According to r2SCAN+D3(BJ), trigonal Mo4SSe6Te (space group P3m1) has a lattice constant a of 3.311 Å and a lattice constant c of 26.16 Å.
At the r2SCAN+rVV10 with HSE06 band edges level, an Ir (100) contact to single-layer PtTe2 (remark: the sheet didn't stay whole; this method failed a lab check: a barrier's change between two contacts, against spectra) shows an electron barrier of 1.02 eV and a hole barrier of -0.368 eV.
According to r²SCAN, Ta2CuSi (space group Amm2) has a mean Bader charge (Ta) of 1.01 e, a mean Bader charge (Cu) of -1.09 e and a mean Bader charge (Si) of -0.93 e.
At the r2SCAN+rVV10 level, triclinic C10H9N3O2S2 (space group P-1) shows an electrons per atom (filled shells, C 2p) of 2.6, a band centre from the valence band top (filled shells, C 2p) of -5.72 eV, an electrons per atom (filled shells, H 1s) of 0.6, a band centre from the valence band top (filled shells, H 1s) of -6.44 eV, an electrons per atom (filled shells, O 2p) of 4.4 and a band centre from the valence band top (filled shells, O 2p) of -5.11 eV.
According to r2SCAN+rVV10, amorphous germanium-arsenic-selenium-sulfur (46 at.% Ge, 11 at.% As, 31 at.% Se and 12 at.% S) (remark: a learned potential made the glass; this method failed its lab check; its conductivities tend to be low) has a Allen-Feldman thermal conductivity (600 K) of 0.212 W/(m K).
According to r2SCAN+rVV10, Cr2AlC (0001) [P6_3/mmc] on a LiF (100) [Fm-3m] substrate has a shortest distance across of 2.34 Å and an interface dipole of 2.66 eV.
According to HISS, a Mo_Cr center in tetragonal V4CrMn3 (space group P4/mmm) (1 out of 4) (remark: doubtful: the average over energy may be far from the value at the Fermi level itself, and can even change the other way) has a density of states within about 0.4 eV of the Fermi level of 0.324 states/eV per atom.
According to r²SCAN, tetragonal CoAl3 (space group P4_2/mnm) has a permittivity at 633 nm (ε1) of 9.1 and a permittivity at 633 nm (ε2) of 17.
According to HSE06 with spin–orbit coupling, negative charge carriers (e⁻) in rhombohedral Ba3Lu4O9 (space group R3) has a Seebeck coefficient at 300 K (doping 1e+18 per cm³) of -402 μV/K, a Seebeck coefficient at 300 K (doping 1e+19 per cm³) of -211 μV/K, a Seebeck coefficient at 300 K (doping 1e+20 per cm³) of -70 μV/K and a Seebeck coefficient at 300 K (doping 1e+21 per cm³) of -58 μV/K.
According to r²SCAN, monoclinic MgMnGa (space group P2_1/m) has a plasma frequency of 3.24 eV, a rms Fermi velocity of 5.00 ×10⁵ m/s, a resistivity times mean free path of 25.2 ×10⁻¹⁶ Ω m², a lowest plasma frequency of 2.37 eV, a highest plasma frequency of 3.83 eV and a resistivity times mean free path along best axis of 19.6 ×10⁻¹⁶ Ω m².
At the r²SCAN level, tetragonal La2RhZn7 (space group P-4m2) shows an electrons per atom (filled shells, Zn 3d) of 10 and a band centre from the Fermi level (filled shells, Zn 3d) of -7.33 eV.
According to HSE06 with r2SCAN's spin-orbit shift, the 2D heterostructure HfS2/PdS2 has a calculated lower sheet's gap of 2.21 eV and a calculated upper sheet's gap of 2.01 eV.
At the r²SCAN level, rhombohedral ordered Cd0.5Zn0.5Se (space group R3m) (under biaxial strain of +1% in the (0001) plane) shows a strain normal to the (0001) plane of -0.731 %.
At the HSE06 level, trigonal HfSeTe (space group P3m1) (under 3 GPa) shows a density of states within about 0.2 eV of the Fermi level of 0.077 states/eV per atom.
According to r2SCAN+rVV10, amorphous germanium-tellurium (11 at.% Ge and 89 at.% Te) (remark: a learned potential made the glass) has a density of 5.62 g/cm³.
At the r2SCAN+U level, monoclinic MnIn(BF4)F2 (space group C2) shows an energy above hull of 120 meV/atom and a density of 3.06 g/cm³.